Computed values

Calculations on chalcopyrite zinc germanium diarsenide (I-42d, tetragonal) with r2SCAN+SOC (remark: The undoped crystal's own electrons and holes change the coefficient by 10 μV/K or more up to 10¹⁹ per cm³ at 900 K, and the second set's often at heavier doping and lower temperature too. Those values hang on the gap, and on giving electrons and holes the same relaxation time. r2SCAN usually makes a gap too narrow. HSE06 gives these bands a gap of 0.96 eV) yield an undoped Seebeck coefficient at 300 K in the density-of-states scattering model of -889 μV/K, an undoped Seebeck coefficient at 600 K in the density-of-states scattering model of -436 μV/K and an undoped Seebeck coefficient at 900 K in the density-of-states scattering model of -294 μV/K.

With HSE06+SOC, we obtain for tetragonal Ca2SrBN3 (P4/mmm, tetragonal) an undoped Seebeck coefficient at 600 K in the density-of-states scattering model of -689 μV/K and an undoped Seebeck coefficient at 900 K in the density-of-states scattering model of -469 μV/K.

Calculations on orthorhombic PtZrGe (Pnma, orthorhombic) with r2SCAN+SOC (remark: The undoped crystal's own electrons and holes change the coefficient by 10 μV/K or more up to 10²⁰ per cm³ at 300 K, up to 10²¹ at 600 K and up to 10²¹ at 900 K, and the second set's often at heavier doping and lower temperature too. Those values, of which some even have their sign reversed, hang on the overlap, and on giving electrons and holes the same relaxation time. HSE06 gives these bands no gap) yield an undoped Seebeck coefficient at 300 K in the density-of-states scattering model of -18 μV/K, an undoped Seebeck coefficient at 600 K in the density-of-states scattering model of -34 μV/K and an undoped Seebeck coefficient at 900 K in the density-of-states scattering model of -34 μV/K.

With r2SCAN+SOC, we obtain for Sr6Se5 (C2/m) (remark: The undoped crystal's own electrons and holes change the coefficient by 10 μV/K or more up to 10¹⁸ per cm³ at 300 K, up to 10²⁰ at 600 K and up to 10²⁰ at 900 K, and the second set's often at heavier doping and lower temperature too. Those values, of which some even have their sign reversed, hang on the gap, and on giving electrons and holes the same relaxation time. r2SCAN usually makes a gap too narrow. HSE06 gives these bands a gap of 0.71 eV) an undoped Seebeck coefficient at 300 K in the density-of-states scattering model of -743 μV/K, an undoped Seebeck coefficient at 600 K in the density-of-states scattering model of -390 μV/K and an undoped Seebeck coefficient at 900 K in the density-of-states scattering model of -272 μV/K.

With r2SCAN+SOC, we obtain for Sr5Bi3F (I4/mcm) (remark: The undoped crystal's own electrons and holes change the coefficient by 10 μV/K or more up to 10¹⁸ per cm³ at 300 K, up to 10¹⁹ at 600 K and up to 10¹⁹ at 900 K, and the second set's often at heavier doping and lower temperature too. Those values hang on the gap, and on giving electrons and holes the same relaxation time. r2SCAN usually makes a gap too narrow. HSE06 gives these bands a gap of 0.01 eV) an undoped Seebeck coefficient at 300 K in the density-of-states scattering model of -124 μV/K, an undoped Seebeck coefficient at 600 K in the density-of-states scattering model of -61 μV/K and an undoped Seebeck coefficient at 900 K in the density-of-states scattering model of -24 μV/K.

Calculations on trigonal MoWSeS3 (P3m1, trigonal) with HSE06+SOC yield an undoped Seebeck coefficient at 600 K in the density-of-states scattering model of -399 μV/K and an undoped Seebeck coefficient at 900 K in the density-of-states scattering model of -294 μV/K.

Calculations on tetragonal BeCd4Te5 (I-4, tetragonal) with HSE06+SOC yield an undoped Seebeck coefficient at 900 K in the density-of-states scattering model of -932 μV/K.

With HSE06+SOC, we obtain for tetragonal SnSrP (P4/nmm, tetragonal) an undoped Seebeck coefficient at 300 K in the density-of-states scattering model of -5 μV/K.

Calculations on In2AlAsSe3 (Cm) with r2SCAN+SOC (remark: The undoped crystal's own electrons and holes change the coefficient by 10 μV/K or more up to 10¹⁸ per cm³ at 900 K, and the second set's often at heavier doping and lower temperature too. Those values hang on the gap, and on giving electrons and holes the same relaxation time. r2SCAN usually makes a gap too narrow. HSE06 gives these bands a gap of 1.36 eV) yield an undoped Seebeck coefficient at 600 K in the density-of-states scattering model of -744 μV/K and an undoped Seebeck coefficient at 900 K in the density-of-states scattering model of -488 μV/K.

With r2SCAN+SOC, we obtain for tetragonal AlSrGeF (P4/nmm, tetragonal) (remark: The undoped crystal's own electrons and holes change the coefficient by 10 μV/K or more up to 10²⁰ per cm³ at 300 K, up to 10²⁰ at 600 K and up to 10²¹ at 900 K, and the second set's often at heavier doping and lower temperature too. Those values hang on the overlap, and on giving electrons and holes the same relaxation time. r2SCAN can close a real gap. HSE06 gives these bands no gap) an undoped Seebeck coefficient at 300 K in the density-of-states scattering model of -88 μV/K, an undoped Seebeck coefficient at 600 K in the density-of-states scattering model of -53 μV/K and an undoped Seebeck coefficient at 900 K in the density-of-states scattering model of -37 μV/K.

With r2SCAN+SOC, we obtain for trigonal MgGeSe2 (P-3m1, trigonal) (remark: The undoped crystal's own electrons and holes change the coefficient by 10 μV/K or more up to 10¹⁸ per cm³ at 900 K, and the second set's often at heavier doping and lower temperature too. Those values hang on the gap, and on giving electrons and holes the same relaxation time. r2SCAN usually makes a gap too narrow. HSE06 gives these bands a gap of 1.33 eV) an undoped Seebeck coefficient at 600 K in the density-of-states scattering model of -893 μV/K and an undoped Seebeck coefficient at 900 K in the density-of-states scattering model of -567 μV/K.

Calculations on hexagonal Ag2Ba2SbP (P-6m2, hexagonal) with HSE06+SOC yield an undoped Seebeck coefficient at 300 K in the density-of-states scattering model of 620 μV/K, an undoped Seebeck coefficient at 600 K in the density-of-states scattering model of 312 μV/K and an undoped Seebeck coefficient at 900 K in the density-of-states scattering model of 209 μV/K.

Calculations on trigonal AgCuB2F8 (P-3m1, trigonal) with r2SCAN+SOC (remark: The undoped crystal's own electrons and holes change the coefficient by 10 μV/K or more up to 10¹⁹ per cm³ at 600 K and up to 10²⁰ at 900 K, and the second set's often at heavier doping and lower temperature too. Those values, of which some even have their sign reversed, hang on the gap, and on giving electrons and holes the same relaxation time. r2SCAN usually makes a gap too narrow. HSE06 gives these bands a gap of 3.28 eV; The holes are so heavy that they may hop rather than move in bands, which the calculation assumes) yield an undoped Seebeck coefficient at 900 K in the density-of-states scattering model of -550 μV/K.

With HSE06+SOC, we obtain for Ba2AuAs (Fm-3m) an undoped Seebeck coefficient at 600 K in the density-of-states scattering model of -550 μV/K and an undoped Seebeck coefficient at 900 K in the density-of-states scattering model of -386 μV/K.

With r2SCAN+SOC, we obtain for hexagonal Ir3TbB2 (P6/mmm, hexagonal) (remark: The undoped crystal's own electrons and holes change the coefficient by 10 μV/K or more up to 10²¹ per cm³ at 300 K, up to 10²¹ at 600 K and up to 10²¹ at 900 K, and the second set's often at heavier doping and lower temperature too. Those values, of which some even have their sign reversed, hang on the overlap, and on giving electrons and holes the same relaxation time. r2SCAN can close a real gap. In the DFT code and without spin-orbit coupling, HSE06 gives these bands no gap) an undoped Seebeck coefficient at 300 K in the density-of-states scattering model of -9 μV/K, an undoped Seebeck coefficient at 600 K in the density-of-states scattering model of -15 μV/K and an undoped Seebeck coefficient at 900 K in the density-of-states scattering model of -21 μV/K.

Calculations on Cu2WSe4 (I-42m) with r2SCAN+SOC (remark: The undoped crystal's own electrons and holes change the coefficient by 10 μV/K or more up to 10¹⁸ per cm³ at 900 K, and the second set's often at heavier doping and lower temperature too. Those values hang on the gap, and on giving electrons and holes the same relaxation time. r2SCAN usually makes a gap too narrow. HSE06 gives these bands a gap of 1.89 eV) yield an undoped Seebeck coefficient at 900 K in the density-of-states scattering model of 654 μV/K.